[r2SCAN meta-GGA] TiWZn (P4/nmm): lightness in the CIE L*a*b* color space = 81, color coordinate a* = 1, yellowness (b*) = -2, metric chroma C*_ab = 2
[r²SCAN+rVV10] hexagonal Pd2Ge(10-11) on cubic RhSi(100): work of separation per unit area = 2.70 J/m2, minimum interfacial distance = 2.31 Å, contact potential difference Φ(Pd2Ge) − Φ(RhSi) = -0.0409 eV
[r2SCAN meta-GGA] Sc6SiS5 (C2/m): mass per unit volume = 3.48 g/cc, energy relative to competing phases = 3 meV/atom, E_coh = 5.55 eV/atom, N(E_F) = 0.42 per eV per atom
[HSE06 hybrid DFT] RbIn3Cr2O8(OH)6 (R-3m): calculated band gap E_g = 4.09 eV
[r²SCAN with HSE06 band edges] yttrium aluminum garnet (Y3Al5O12), substitutional Cr on the Al site (CrAl), crystallographic site 16a located at 0, 0, 0: transition level ε(+2/+3) measured from the VBM = 0.05 eV, transition level ε(+2/+3) measured down from the CBM = 6.20 eV, transition level ε(+1/+2) measured from the VBM = 0.91 eV, transition level ε(+1/+2) measured down from the CBM = 5.34 eV, transition level ε(0/+1) measured from the VBM = 2.05 eV, transition level ε(0/+1) measured down from the CBM = 4.21 eV
[r2SCAN meta-GGA] Pt5Cu2Ge (Pbam): elastic shear modulus = 53 GPa, Young's modulus = 147 GPa
[r2SCAN meta-GGA] Y2Ge (Cmcm): lightness in the CIE L*a*b* color space = 77, color coordinate a* = -7, yellowness (b*) = 3, metric chroma C*_ab = 7
[r²SCAN + spin-orbit coupling] C2H8Cl5Hg2N (P21/c): valence-band spin splitting = 0.00 meV, k-linear spin-splitting coefficient of the valence band = 0.00 eV Å, magnitude of the conduction-band spin splitting = 0.00 meV, spin-splitting parameter α of the conduction band = 0.00 eV Å
[vdW-DF2] Mg3La3Pt2Ag (P-62m): density of electronic states g(E) within roughly 0.2 eV on either side of the Fermi level = 0.760 states/eV per atom
[rev-vdW-DF2] Cr3MnSe8 (R-3m), -1.5% biaxial strain in the (0001) plane: density of electronic states g(E) within roughly 0.4 eV on either side of the Fermi level = 0.583 states/eV per atom, spin polarisation of the electronic states near the Fermi level = 61.49 %, maximum site-projected spin moment = 2.914 μ_B, elastic strain energy = 2.859 meV/atom, mean biaxial stress (tension positive) = -1.457 GPa
[r2SCAN meta-GGA] m-ZrO2, substitutional Al on the Zr site adjacent to substitutional Ta on the Zr site (AlZr–TaZr): pair binding energy (positive = bound) for Al_Zr[0] + Ta_Zr[+1] → (Al_Zr–Ta_Zr)[+1] = 0.18 eV, pair binding energy (positive = bound) for Al_Zr[−1] + Ta_Zr[+1] → (Al_Zr–Ta_Zr)[0] = 0.37 eV, pair binding energy (positive = bound) for Al_Zr[−1] + Ta_Zr[0] → (Al_Zr–Ta_Zr)[−1] = 0.17 eV
[r2SCAN meta-GGA] FeZn2 (I41/amd): E_f = -0.01 eV/atom
[r2SCAN meta-GGA] Nd3CuGeS7 (P63): refractive index n_⊥ for polarisation normal to c = 2.669, refractive index for polarisation parallel to the c-axis = 2.605
[r²SCAN+rVV10] C9H3BCl4F2N2 (P-1): minimum carbon–hydrogen bond distance d_min = 1.08 Å, minimum carbon–nitrogen bond distance d_min = 1.34 Å, minimum boron–fluorine bond distance d_min = 1.38 Å, shortest C–C bond length = 1.38 Å, minimum carbon–chlorine bond distance d_min = 1.68 Å
[r²SCAN+rVV10 shifted to the HSE06 gap] PrYCl3 (C2/m) (remark: 4f levels left out): calculated excess of the optical onset over the energy gap = 0.13 eV, energy at which direct absorption first reaches 10 per micrometre = 1.37 eV, direct absorption coefficient at 589 nm = 30 per μm, η_max of an ideal 0.5 μm thick solar cell (direct transitions only) = 28.6 %
[r²SCAN with HSE06 band edges] CdZnS2 (Pmc21), substitutional Li on the Cd site (LiCd): 0–0 transition energy for electron capture starting from charge state 0 = 2.37 eV
[r2SCAN meta-GGA] SrCd2Bi2 (C2/m), at the lattice parameters of SrZn2Bi2: minimum optical phonon frequency ω_min at the Γ point (imaginary modes negative) = 41.08 cm-1
[r²SCAN+rVV10] beta-AgVO3 (Cm): calculated band gap E_g = 1.66 eV
[r²SCAN+D3(BJ)-ATM+SOC] W2Ru4IrPt (C2), C2 atomic arrangement (remark: doubtful: it includes the strain energy of another functional's geometry): energy relative to the Amm2 ordering = -2.784 meV/atom
[r²SCAN+rVV10] Mg4Te3Se (P-4m2): mass per unit volume = 3.70 g/cc, energy relative to competing phases = 19 meV/atom, E_coh = 3.31 eV/atom
[r2SCAN meta-GGA] LaMg2Ni9 (R-3m): average phonon frequency of the La atoms = 111 cm-1, average phonon frequency of the Mg atoms = 227 cm-1, average phonon frequency of the Ni atoms = 184 cm-1
[r2SCAN meta-GGA] CaScGa2Al2 (P-3m1): reflectance at 450 nm = 53 %, reflectance at 550 nm = 51 %, reflectance at 633 nm = 56 %, reflectance at 650 nm = 57 %
[r²SCAN+rVV10] ZrTeS2 (P21/m), for T = 300 K: v_median of heat carriers along the axis of smallest κ = 1.6 km/s, median relaxation time of heat-carrying phonons along the lowest-κ direction = 86 ps
[r²SCAN+rVV10] Rb3PaPu3Se8 (R-3m): energy above the hull (EAH) = 3 meV/atom, E_coh = 4.59 eV/atom, mass per unit volume = 6.10 g/cc, SOC-corrected formation energy = -1.771 eV/atom